DFT results

| crystal | space group | theory | result |
|---|---|---|---|
| CsNiAcF₆ | No. 74 | r2SCAN+U | atomic volume 18.1 Å³ per atom |
| Cu3MgFe2O8 | R-3m | r2SCAN+U | N_3d(E_F) of Cu in states/(eV·Cu atom) 0.53; N_3d(E_F) of Fe in states/(eV·Fe atom) 0.039; N_2p(E_F) of O in states/(eV·O atom) 0.20 |
| BaSbO₂I | No. 63 | r2SCAN+rVV10 | V_zz(Ba) -3.56 ×10²¹ V/m²; η_Q(Ba) 0.33; Ba quadrupolar coupling constant C_Q (absolute value) 20.3 MHz; highest ν_NQR(Ba) 10.3 MHz; V_zz(Sb) -26.1 ×10²¹ V/m²; η_Q(Sb) 0.31 |
| HgZn₂S₃ | No. 4 | r2SCAN | atomic volume 21.5 Å³ per atom |